DFT results

Within r2SCAN+U, harmonic, MnCoNiLi₃O₆ in C2 (remark: with Born charges and ε∞ in PBEsol+U) is found to have a highest phonon at Γ with LO-TO splitting of 663 cm⁻¹.

spinel Ga₂ZnO₄ in Fd3̄m was studied in PBE, where its highest phonon at Γ with LO-TO splitting equals 660 cm⁻¹.

Within PBEsol, scheelite-type MoSrO₄ is found to have a highest phonon at Γ with LO-TO splitting of 903 cm⁻¹.

rutile MnF₂ was studied in r2SCAN+U, harmonic (remark: with Born charges and ε∞ in PBEsol+U), where its highest phonon at Γ with LO-TO splitting equals 487 cm⁻¹.